First-principles data

1. SnGeS4 (C2/m): r2SCAN+rVV10 single-layer electron affinity 5.56 eV, layer height h from lowest to highest nucleus 2.88 Å, repeat distance per layer in the bulk 5.92 Å, minimum interlayer atom–atom distance 3.63 Å